r²SCAN predicts that YSiB3O8 (space group P212121) has an energy relative to competing phases of 6 meV per atom.
PBEsol gives δ-SnAu (biaxially strained by +2% in the (11-20) plane) an electrical resistivity at 300 K of 11.1 uOhm cm. In the lab, unstrained SnAu (P63/mmc) shows a resistivity of 11.1 μΩ cm (298 K).